r2SCAN+D4 run on ordered Ta0.5Nb0.5Te2 [P-3m1] finished: magnetization = 0.00 T, modulus of the electron spin polarization P(EF) = 0.0 %